r²SCAN+rVV10 gives non-crystalline 95.3SiO₂-4.7La₂O₃ (mol%) (remark: a learned potential made the glass) a mass density ρm of 2.672 g/cc, a Young's modulus of 69.020 GPa, an average number of nearest neighbors per cation of 4.153, an average distance between bonded atoms of 1.725 Å and a formation energy per atom (E_form) of -3.024 eV/atom.

r²SCAN + spin-orbit coupling predicts that valence-band holes in triclinic SeS2 [P1] has a S (900 K, doping 1e+18 cm⁻³) of 762 μV K⁻¹, a S (900 K, doping 1e+19 cm⁻³) of 564 μV K⁻¹, a S (900 K, doping 1e+20 cm⁻³) of 366 μV K⁻¹ and a S (900 K, doping 1e+21 cm⁻³) of 178 μV K⁻¹.

r2SCAN gives Zr3Au4Al2 [C2/m] a partial DOS of Zr 4d states at EF per eV and Zr atom of 0.73, a partial DOS of Au 5d states at EF per eV and Au atom of 0.10 and a partial DOS of Al 3p states at EF per eV and Al atom of 0.34.

r2SCAN gives tetragonal Sc2RuZn4 [P4/nmm] a wavelength of the reflectance dip of 400 nm and a R_min at the reflectivity dip of 52 %.

r2SCAN gives LaTa2Al4 [I4/mmm] a mean atoms-in-molecules (AIM) charge on La of 1.26 e, a mean atoms-in-molecules (AIM) charge on Ta of -0.11 e and a mean atoms-in-molecules (AIM) charge on Al of -0.26 e.

r2SCAN gives tetragonal Pd5SbAs [P4/mmm] a CIELAB lightness L* of 79, a CIELAB a* (+ red, − green) of 0.00, a yellowness (b*) of 7 and a chroma in the CIE L*a*b* colour space of 7.

r2SCAN gives orthorhombic SrGeOSe2 [P212121] a mean atoms-in-molecules (AIM) charge on Sr of 1.59 e, a mean atoms-in-molecules (AIM) charge on Ge of 1.69 e, a mean atoms-in-molecules (AIM) charge on O of -1.33 e and a mean atoms-in-molecules (AIM) charge on Se of -0.97 e.

r2SCAN gives orthorhombic Cs2Al2As2O7 [Imm2] a phonon frequency ω of the mode with the highest Raman intensity of 503 cm-1, a percent of the area under the Raman spectrum due to the strongest band of 30, a scattering efficiency of the strongest Raman line of 39 ×10⁻⁹ per cm per sr, a total Raman efficiency S_tot of 130 ×10⁻⁹ per cm per sr and an average electronic permittivity εel of 2.79.

r2SCAN predicts that Sc2In2Al3As7 [Cm] has a formation energy from the elements of -0.5 eV/atom.

r2SCAN gives orthorhombic BaMg4Cu [Pmma] an EFG tensor eigenvalue Vzz for Ba of -3.67 ×10²¹ V/m², an EFG asymmetry parameter η at the Ba site of 0.25, an abs(CQ) for Ba of 21.0 MHz, a highest ν_NQR(Ba) of 10.6 MHz, an EFG tensor eigenvalue Vzz for Cu of -1.10 ×10²¹ V/m² and an EFG asymmetry parameter η at the Cu site of 0.82.

r2SCAN predicts that cubic ordered RbMg0.5Hg0.5F3 [Fm-3m] has a C11 of 111 GPa, a C12 of 46.5 GPa and a C44 of 23.0 GPa.

r²SCAN+rVV10 with independent particles and HSE06's gap predicts that Al2SiTe [I-42d] has a spread of the absorption onset energy E_onset between polarisations of 0.06 eV, an IPA optical dielectric constant of 9.39, a maximum theoretical power conversion efficiency (PCE) of a solar absorber layer 500 nm thick of 7.8 % and a linear absorption coefficient at a wavelength of 589 nm of 0.03 per μm.